Computed values

Crystal, Space group, Theory, Remark, Result
rock-salt LaSe, -, GGA-PBEsol, -, volume of the unit cell (Z = 4) 218.1 Å³
Hf2Pt6B, Fm-3m, GAM, -, volume of the unit cell (36 atoms) 567.5 Å³; volume per atom 15.76 Å³
ZrPtS4, Imma, r²SCAN, -, volume of the unit cell 517.7 Å³; number of formula units Z 4; volume per atom 21.57 Å³
ZnSe, -, r2SCAN+rVV10, -, volume of the unit cell 179.4 Å³; number of formula units Z 4; volume per atom 22.43 Å³
ordered Sn₀.₂₅Ge₀.₅Si₀.₂₅O₂, No. 6, GGA-PBEsol, -, volume of the unit cell 116.6 Å³; number of atoms in the cell 12; volume per atom 9.715 Å³
Cs₂CoO₂, No. 15, r²SCAN, -, volume of the unit cell (20 atoms) 484.2 Å³; volume per atom 24.21 Å³
Cs₂Cu₂HfTe₄, No. 21, r2SCAN+rVV10, -, volume of the unit cell 591.7 Å³; number of formula units Z 2; volume per atom 32.87 Å³
Er₂TiRe₂Si₃, No. 63, GGA-PBEsol, -, volume of the unit cell (32 atoms) 524.5 Å³
As2O3, Pccn, GGA-PBEsol, -, volume of the unit cell (20 atoms) 310.8 Å³; volume per atom 15.54 Å³
Co₆ZnGaPb₄, No. 191, HSE12s, doubtful: the cell isn't fully relaxed, volume of the unit cell (12 atoms) 247.1 Å³
Ti₄NbIn₃, No. 123, r²SCAN, -, volume of the unit cell 148.2 Å³; number of atoms in the cell 8
Pd₇Li₃, No. 12, GGA-PBEsol, -, volume of the unit cell 277.1 Å³; number of formula units Z 2
Ga₂Al₄Sb₃As₃, No. 25, r²SCAN, -, volume of the unit cell 311.9 Å³; number of formula units Z 1; volume per atom 25.99 Å³
Mn₄VO₅, No. 12, r2SCAN+U, -, volume of the unit cell (20 atoms) 215.2 Å³
Au₂Ga, No. 194, MS-B86bl, -, volume of the unit cell 112.7 Å³; number of atoms in the cell 6; volume per atom 18.78 Å³
TaAu₄, No. 139, PET-MAD-S 1.6 (machine-learned potential), -, volume of the unit cell (Z = 2) 176.1 Å³
NaCl-type UAs, -, HISS, doubtful, volume of the unit cell (8 atoms) 220.7 Å³; volume per atom 27.59 Å³
YAlO₃, No. 155, GGA-PBEsol, -, "volume of the unit cell (hexagonal axes, Z = 6) 339.4 Å³"
Zr₂Sb, No. 129, HSEsol, -, volume of the unit cell 130.9 Å³; number of formula units Z 2
Fe₂CoNi, No. 221, r²SCAN, -, volume of the unit cell (16 atoms) 183.0 Å³
Sr₂Ir₂GaSn, No. 99, vdW-DF3-opt1, -, volume of the unit cell (6 atoms) 143.6 Å³
Zr₂GaC, No. 12, r²SCAN, -, volume of the unit cell 134.9 Å³; number of atoms in the cell 8
La2AgMg, Amm2, r²SCAN, -, volume of the unit cell 234.0 Å³; number of formula units Z 2
ScRhNiSn, F-43m, PET-OMat-S (machine-learned potential), -, volume of the unit cell 259.2 Å³; number of atoms in the cell 16
Au3MgZn2, P-3m1, GGA-PBEsol, -, volume of the unit cell 95.88 Å³; number of atoms in the cell 6; volume per atom 15.98 Å³
V₄GaS₈, No. 216, GGA-PBEsol, -, volume of the unit cell (Z = 4) 869.7 Å³
GaV₄O₁₀, No. 12, r²SCAN, -, volume of the unit cell (Z = 2) 387.3 Å³
WTi, No. 131, r²SCAN, -, volume of the unit cell (8 atoms) 130.4 Å³
TaTi₅Fe₄Cu₂, No. 139, GGA-PBEsol, -, volume of the unit cell 317.6 Å³; number of formula units Z 2
Co3Rh5Zn4B4, P1, GGA-PBEsol, -, volume of the unit cell (16 atoms) 176.3 Å³; volume per atom 11.02 Å³
Ca₂Si₂AsP₂Br₃, No. 8, GGA-PBEsol, -, volume of the unit cell (Z = 2) 513.5 Å³; volume per atom 25.68 Å³
Sc₆Fe₂Sn, No. 71, r²SCAN, -, volume of the unit cell 754.2 Å³; number of formula units Z 4